Simulation summary

According to r2SCAN+U, a Vac_Sr^{0} center in triclinic V13SrO18 (P1, no. 1) (Sr-rich) has a net magnetic moment change Δμ of 2 Bohr magnetons.
According to r2SCAN+U, a neutral O vacancy in MnPO4 (Pnma) (site 8d at 0.17 0.55 0.25, O-rich) has a net magnetic moment change Δμ of 2 Bohr magnetons.